First-principles data

Calculations on PTeO4F [Ima2] with r2SCAN, static, by perturbation theory yield a static powder d_eff of 1.29 pm/V and a largest zero-frequency second-harmonic coefficient d for co-polarized fields of 1.81 pm/V.
Calculations on Mg4Hg3F12 [R3] with r2SCAN, static, by perturbation theory yield a static powder d_eff of 1.56 pm/V and a largest zero-frequency second-harmonic coefficient d for co-polarized fields of 2.34 pm/V.
With r2SCAN, static, by perturbation theory, we obtain for CsInH4 [R3m] a static powder d_eff of 0.71 pm/V and a largest zero-frequency second-harmonic coefficient d for co-polarized fields of 1.08 pm/V.
Calculations on Li2TlBi3F16 [P-4] with r2SCAN, static, by perturbation theory yield a static powder d_eff of 10.87 pm/V and a largest zero-frequency second-harmonic coefficient d for co-polarized fields of 14.84 pm/V.
With r2SCAN, static, by perturbation theory, we obtain for LiGeCl3 [P63] a static powder d_eff of 4.52 pm/V and a largest zero-frequency second-harmonic coefficient d for co-polarized fields of 5.79 pm/V.
With r2SCAN, static, by perturbation theory, we obtain for TlSnF3 [R3m] a static powder d_eff of 3.79 pm/V and a largest zero-frequency second-harmonic coefficient d for co-polarized fields of 5.15 pm/V.